First-principles data

formula; space group; theory; computed Eg (direct) [eV]
cubic VMoF6; Fm-3m; r²SCAN+U; 1.87